Simulation summary

Crystal, Symmetry, Case, Method, Result
VP₄/Ge (110) stack, -, -, r2SCAN, interface energy 1.13 J/m²
CaAl2Si2-type BaMg₂As₂, "P-3m1, no. 164", O replacing As, r2SCAN+rVV10 with HSE06 band edges, zero phonon line (hole capture at charge 0) 1.44 eV; relaxation energy (hole capture at charge 0) 0.29 eV; mean phonon energy (hole capture at charge 0) 37 meV; lower bound on the Huang Rhys factor (hole capture at charge 0) 7.9; classical barrier to nonradiative capture (hole capture at charge 0) 1.12 eV; emission peak if radiative (hole capture at charge 0) 1.15 eV